When Ga3AlSb4 (R3m) is calculated with PBE, the cell volume (hexagonal axes) is 722.0 Å³, the number of formula units Z is 3 and the volume per atom is 30.08 Å³.
When AuCuSn2 (P-3m1) is calculated with r2SCAN, the volume of the conventional unit cell is 249.1 Å³, the number of formula units Z is 3 and the volume per atom is 20.75 Å³.
When Zr3MgN (Pm-3m, No. 221) is calculated with r2SCAN, the volume of the unit cell is 92.25 Å³ and the number of atoms in the cell is 5.
When InPbI5 (P4/n, No. 85) is calculated with r2SCAN+rVV10, the unit cell volume (14 atoms) is 606.5 Å³ and the volume per atom is 43.32 Å³.
We ran r2SCAN on Y4ScN5 (I4/m, No. 87) and found that its cell volume V is 280.7 Å³ and its number of formula units Z is 2.
We ran r2SCAN on SnInAg5 (P2_1/m, No. 11) and found that its volume of the unit cell (Z = 2) is 264.2 Å³.
We ran r2SCAN on Ti3Si (P6_3/mmc, No. 194) and found that its volume of the conventional unit cell is 123.5 Å³ and its number of formula units Z is 2.
When PuP5 (P2_1/m, No. 11) is calculated with r2SCAN, the cell volume V is 233.9 Å³, the number of atoms in the cell is 12 and the volume per atom is 19.49 Å³.
When Co2WHf3Ge3 (Amm2, No. 38) is calculated with PBEsol, the unit-cell volume (18 atoms) is 277.0 Å³ and the volume per atom is 15.39 Å³.
When IrCoGe2Si2 (R-3m, No. 166) is calculated with r2SCAN, the volume of the conventional unit cell (hexagonal axes) is 267.1 Å³ and the number of formula units Z is 3.
When NbCu3Se3S (R3m, No. 160) is calculated with PET-MAD-S 1.6 (machine-learned potential), the unit cell volume (hexagonal axes) is 533.6 Å³, the number of formula units Z is 3 and the volume per atom is 22.23 Å³.
We ran PET-OMAD-S (machine-learned potential) on PbCd2S3 (C2/c) and found that its volume of the conventional unit cell (24 atoms) is 519.5 Å³.
We ran r2SCAN+rVV10 on ordered Hf0.25Zr0.75S0.25Te1.75 (P3m1, No. 156) and found that its cell volume is 358.6 Å³ and its number of atoms in the cell is 12.
We ran r2SCAN on LaSc3InN5 (P1) and found that its volume of the unit cell (Z = 8) is 1079 Å³.
When Al3PtTi2 (P6_3/mmc, No. 194) is calculated with PBEsol, the unit-cell volume (12 atoms) is 184.6 Å³ and the volume per atom is 15.38 Å³.
When NiPd2Pt (P4/mmm) is calculated with r2SCAN, the cell volume is 56.32 Å³ and the number of atoms in the cell is 4.
When Zn3Sn3Se5Te (P4mm, No. 99) is calculated with PET-OMAD-S (machine-learned potential), the volume of the unit cell (12 atoms) is 279.8 Å³ and the volume per atom is 23.32 Å³.
We ran LDA on Ag2O3 (Fdd2, No. 43) and found that its unit cell volume (40 atoms) is 474.1 Å³.
We ran HSE06+D3 on Hg6AsP3Cl4 (P1, No. 1) and found that its cell volume V is 395.2 Å³, its number of formula units Z is 1 and its volume per atom is 28.23 Å³.
We ran LDA on ordered InP0.5As0.5 (P-4m2, No. 115) and found that its conventional cell volume is 103.4 Å³ and its number of atoms in the cell is 4.
We ran SG4 on ZrLaN2 (R-3m, No. 166) and found that its volume of the conventional unit cell (hexagonal axes) is 170.2 Å³ and its number of formula units Z is 3.
We ran GFN1-xTB (tight binding) on HfZrTi2Se8 (Pmm2) (remark: doubtful: it relaxed to a cell whose proportions differ from the given one's by over 8%) and found that its unit cell volume is 274.7 Å³, its number of formula units Z is 1 and its volume per atom is 22.90 Å³.
When L12 InPt3 (Pm-3m, No. 221) is calculated with SG4, the volume of the unit cell is 63.47 Å³ and the number of formula units Z is 1.
We ran MACE-MPA-0 (machine-learned potential) on HgPbSSe (P4/mmm, No. 123) and found that its cell volume V is 104.5 Å³ and its number of atoms in the cell is 4.
We ran HSE06+D3 on AlAsSe (P21/m) and found that its volume of the conventional unit cell is 161.2 Å³ and its number of atoms in the cell is 6.
We ran MACE-MPA-0 (machine-learned potential) on Ti4GaO2S (P-6m2) (remark: doubtful: it relaxed to a cell whose proportions differ from the given one's by over 8%) and found that its volume of the unit cell (8 atoms) is 101.3 Å³ and its volume per atom is 12.66 Å³.
When In2Au6SnSb (Pmm2) is calculated with r2SCAN, the cell volume is 214.4 Å³, the number of formula units Z is 1 and the volume per atom is 21.44 Å³.
We ran r2SCAN+rVV10 on Pr2Si2C9 (P6/mmm, No. 191) and found that its unit cell volume (Z = 2) is 332.0 Å³.
When GaSb is calculated with PBE, the unit cell volume is 240.1 Å³ and the number of atoms in the cell is 8.
When ordered PbSi1.5Ge0.5 (P-6m2, No. 187) is calculated with PET-OMat-S (machine-learned potential), the volume of the conventional unit cell (12 atoms) is 333.4 Å³ and the volume per atom is 27.79 Å³.
When Zr2Ta2C3 (C2/m) is calculated with PBEsol, the volume of the unit cell (Z = 2) is 185.0 Å³.
We ran PBEsol on ScZnGaO4 (R3m) and found that its unit cell volume (hexagonal axes) is 244.1 Å³ and its number of atoms in the cell is 21.